Within r2SCAN+rVV10, Zr(0001) in contact with ζ-Fe2N-structured W2C(101) (remark: this method failed its lab check) is found to have a separation work of 4.82 J/m^2, a metal–substrate work of adhesion W_a (not exceeding 2σ_metal) of 3.90 J/m^2 and a θ_c of 0 deg.
Ca3In7Pt4 (C2/m, #12) was studied in r²SCAN, where its bulk resistivity times mean free path along the axis where the product is largest equals 28.9 ×10⁻¹⁶ Ω m².
Ge2MnRhSr (103) (I-4m2, #119) (outermost layer Rh, subsurface Ge) was studied in r²SCAN, where its workfunction equals 3.86 eV.
amorphous Si oxynitride with 45% N was studied in r2SCAN+rVV10 (remark: a learned potential made the glass), where its constant-volume specific heat (harmonic approximation, 500 K) equals 0.963 J g⁻¹ K⁻¹ and its constant-volume specific heat (harmonic approximation, 600 K) equals 1.03 J g⁻¹ K⁻¹.
Within r2SCAN+rVV10, Br6CsPaTl (P-31c, #163) is found to have a net magnetization of 0.11 Bohr magnetons per atom.
Within r²SCAN, ordered Mg0.6Hg0.4Se (100) (I-4m2, #119) (4.3 Å thick film) is found to have a conduction band minimum below the vacuum level of 3.82 eV.
Within r²SCAN, B4BiO12Sc3 (C2/c, #15) is found to have a formation energy from the elements of -2.95 eV/atom.
a-S0.75Ge0.19Se0.06 was studied in r2SCAN with HSE06's shift (remark: a learned potential made the glass; this method failed a lab check: Tauc gap, between like materials), where its calculated Tauc gap energy E_T equals 2.366 eV.
AgGeLa3S7 (P6_3, #173) was studied in r²SCAN, where its formation energy from the elements equals -1.77 eV/atom.
AlLa2O6Rh (Fm-3m, #225) was studied in r²SCAN, where its avg. Bader charge (La) equals 2.16 e, its avg. Bader charge (Al) equals 2.60 e, its avg. Bader charge (Rh) equals 1.40 e and its avg. Bader charge (O) equals -1.39 e.
CaFe4Al8 (I4/mmm) was studied in r²SCAN, where its volume scaling exponent of the magnetic moment equals 1.68 and its modulus of hydrostatic compression equals 100 GPa.
Ga3P2Sb (Cm, #8) was studied in r²SCAN, where its mass per unit volume equals 4.745 g cm⁻³, its mean nearest-neighbour distance equals 2.404 Å, its lattice constant a equals 17.50 Å, its lattice constant b equals 4.014 Å, its lattice parameter c equals 8.045 Å and its conventional-cell β equals 103.4 deg.
Within r2SCAN+rVV10, amorphous As32Sb31Te37 (remark: a learned potential made the glass) is found to have a mass density ρ_m of 5.665 g cm⁻³, a Young's modulus (Y) of 23.557 GPa, a mean number of nearest neighbours of 2.751, a mean nearest-neighbour bond distance of 2.745 Å and an E_form of 0.068 eV/atom.
NiPS4 (P-1) was studied in r2SCAN+rVV10, where its calculated band gap equals 0.34 eV.
Within r2SCAN+rVV10, Er3K3NpS8 (R-3m, #166) (remark: 4f levels left out) is found to have an energy above hull (E_hull) of 11 meV/atom, a mass per unit volume of 4.62 g cm⁻³ and a total magnetic moment μ_tot excluding 4f electrons of 0.00 μB per formula unit.
ErRb3Sc2Se6 (C2/m, #12) was studied in HSE06 (remark: 4f levels left out), where its calculated E_g^dir equals 3.07 eV.